Q: What does MACE-MPA-0+D3(BJ) (machine-learned potential) give for CrTe2I [C2/m] (remark: doubtful: it relaxed to a cell whose proportions differ from the given one's by over 8%)?
A: The VRH shear modulus G is 14.61 GPa, the E$_{Hill}$ is 36.45 GPa and the Hill-averaged Poisson ratio is 0.247.

Task: estimate the r2SCAN meta-GGA result for Pd3Te2 [Cmcm].
Answer: atomic volume 20 Å³/atom

Task: estimate the r²SCAN+rVV10 with HSE06 band edges result for a chlorine-on-sulfur antisite ($\mathrm{Cl_{S}}$) in InSb$_2$S$_4$Cl [C2/m] (Wyckoff 4i, at 0.29 0 0.65 in direct coordinates) (remark: further charges may be stable).
Answer: (-1/+1) defect level above the top of the valence band 2.15 eV and (-1/+1) defect level below the bottom of the conduction band 0.05 eV

Q: What does r2SCAN meta-GGA give for ScTiCuGa [F-43m]?
A: The 3d-projected local density of states at the Fermi level per eV per scandium atom is 0.33, the 3d-projected local density of states at the Fermi level per eV per titanium atom is 0.51, the 3d-projected local density of states at the Fermi level per eV per copper atom is 0.073, the 4s-projected local density of states at the Fermi level per eV per gallium atom is 0.003 and the 4p-projected local density of states at the Fermi level per eV per gallium atom is 0.17.

Task: estimate the r²SCAN+rVV10 result for YBiS$_3$ [P2$_1$/m] (remark: without LO-TO splitting).
Answer: top zone-centre optical mode 291 1/cm

Task: estimate the r2SCAN meta-GGA result for GaAs(001) covered by PtSn$_4$.
Answer: interface energy per unit area 0.65 J m-2

Q: What does r2SCAN meta-GGA give for WIr$_2$Zn$_2$ [Cmmm]?
A: The 5d-projected local density of states at the Fermi level per eV per tungsten atom is 0.61, the 5d-projected local density of states at the Fermi level per eV per iridium atom is 0.37 and the 3d-projected local density of states at the Fermi level per eV per zinc atom is 0.008.

Task: estimate the r2SCAN meta-GGA result for Au6SnSb [I4/mmm].
Answer: intraband plasma frequency 5.15 eV, rms band velocity at the Fermi level 9.88 ×10⁵ m/s, product of electrical resistivity ρ and carrier mean free path λ 19.4 ×10⁻¹⁶ Ω m², minimum plasma frequency 4.69 eV, largest principal plasma frequency 5.97 eV and product of resistivity and electron mean free path along the most favourable axis 15.3 ×10⁻¹⁶ Ω m²